First-principles data

At the BLYP level, Pb₂RbBr₅ (I4/mcm, no. 140) shows a cell volume of 1258 Å³ and a number of atoms in the cell of 32.

At the DFT (PBEsol) level, ordered Hf₀.₇₅Ti₀.₂₅Zn (Im3̄m, no. 229) shows a cell volume of 267.9 Å³ and a number of atoms in the cell of 16.

At the PET-OMat-S (machine-learned potential) level, Bi₂Ru (Fm3̄m, no. 225) shows a cell volume of 299.7 Å³ and a number of atoms in the cell of 12.

At the r2SCAN+rVV10 level, AlInRbCsSe₄ (P4/nbm, no. 125) shows a cell volume of 480.3 Å³ and a number of formula units Z of 2.

According to DFT (PBEsol), GaIn₂Sb₃ (P3m1, no. 156) has a cell volume (6 atoms) of 194.1 Å³ and a volume per atom of 32.36 Å³.

According to DFT (r2SCAN), AgGaSnSiP4 (I-4) has a cell volume of 342.9 Å³ and a number of formula units Z of 2.

At the DFT (r2SCAN) level, RhGa5 (I4/mcm) shows a cell volume (Z = 4) of 400.6 Å³.

At the DFT (r2SCAN) level, Li3AsO4 (Pmn21) shows a cell volume (16 atoms) of 165.8 Å³.

At the DFT (PBE) level, Er₂Ba₃P₄S₁₆ (Pbcn, no. 60) shows a cell volume (Z = 4) of 2569 Å³ and a volume per atom of 25.69 Å³.

At the r2SCAN-L level, Ga₄V₂Zr (I4/mmm, no. 139) shows a cell volume of 214.7 Å³ and a number of atoms in the cell of 14.

According to DFT (r2SCAN), Ag₂La₂O₅ (Pbam, no. 55) has a cell volume of 254.5 Å³, a number of formula units Z of 2 and a volume per atom of 14.14 Å³.

According to DFT (r2SCAN), Mo3Zn2N (P4132) has a cell volume (24 atoms) of 310.6 Å³ and a volume per atom of 12.94 Å³.

According to DFT (r2SCAN), Sc2NbCu (P4/mmm) has a cell volume of 74.64 Å³, a number of atoms in the cell of 4 and a volume per atom of 18.66 Å³.

According to DFT (LDA), AlSc₃B₂N₆ (Cm, no. 8) has a cell volume (24 atoms) of 280.3 Å³.

At the DFT (PBEsol) level, indium (Cmcm, no. 63) shows a cell volume of 103.1 Å³ and a number of atoms in the cell of 4.

At the PET-OMAD-S (machine-learned potential) level, TiSiC₂ (P3m1, no. 156) shows a cell volume of 185.8 Å³ and a number of formula units Z of 4.

According to DFT (PBEsol), wurtzite cadmium telluride has a cell volume (4 atoms) of 136.7 Å³.

According to DFT (PBEsol), high tridymite (silica) has a cell volume (Z = 4) of 208.7 Å³.

At the DFT (r2SCAN) level, Ge2MoN4 (R3m) shows a cell volume (hexagonal axes, 21 atoms) of 243.6 Å³.

At the hybrid DFT (HSE06) level, MgKP (P4/nmm, no. 129) shows a cell volume (6 atoms) of 149.6 Å³.

According to DFT (PBE), K5NaSe3 (P-62m) has a cell volume of 335.4 Å³ and a number of formula units Z of 1.

At the DFT (PBEsol) level, tungsten trisulfide (P4/nmm, no. 129) shows a cell volume of 231.8 Å³ and a number of formula units Z of 2.

According to DFT (PBEsol), WNb (Pm3̄m, no. 221) has a cell volume (2 atoms) of 32.93 Å³.

According to DFT (r2SCAN), AgMo₄ (I4/m, no. 87) has a cell volume (Z = 2) of 159.7 Å³ and a volume per atom of 15.97 Å³.

At the DFT (r2SCAN) level, cubic strontium fluoride (Fm3̄m, no. 225) shows a cell volume of 194.8 Å³, a number of formula units Z of 4 and a volume per atom of 16.23 Å³.

At the GFN1-xTB (tight binding) level, wurtzite aluminum phosphide (P6₃mc, no. 186) shows a cell volume (4 atoms) of 86.02 Å³.

At the r2SCANh level, V2O5 (Pnma) shows a cell volume (28 atoms) of 359.2 Å³ and a volume per atom of 12.83 Å³.

At the r2SCAN+U level, NiPbNa₂O₄ (P2/m, no. 10) shows a cell volume of 95.12 Å³ and a number of atoms in the cell of 8.

At the SevenNet-0+D3(BJ) (machine-learned potential) level, KAgTiF6 (P312) shows a cell volume of 154.4 Å³ and a number of atoms in the cell of 9.

According to PBE+U, AgNi₂V₂O₈ (P2₁/c, no. 14) has a cell volume of 312.3 Å³ and a number of atoms in the cell of 26.

According to hybrid DFT (HSE06), ordered Ga₀.₈Al₀.₂P (I4̄, no. 82) has a cell volume (20 atoms) of 408.6 Å³.

At the GFN1-xTB (tight binding) level, Sn₃CSi₁₂ (P3m1, no. 156) shows a cell volume (16 atoms) of 340.2 Å³.